Th₅OsPt₄ (space group I4/m) | r²SCAN+rVV10 (remark: with spin-orbit coupling) | decomposition energy ΔEd (compound minus competing phases): 42 meV per atom
Cu₂Ga₅O₂N (space group Cc) | r2SCAN | decomposition energy ΔEd (compound minus competing phases): 56 meV per atom | DOS at EF: 0.09 per eV per atom
MnFeF₅ (space group C2/c) | r²SCAN+U | decomposition energy ΔEd (compound minus competing phases): 17 meV per atom
Lu3Au3Bi4 (space group I-43d) | HSE06 (remark: with spin-orbit coupling) | decomposition energy ΔEd (compound minus competing phases): 57 meV per atom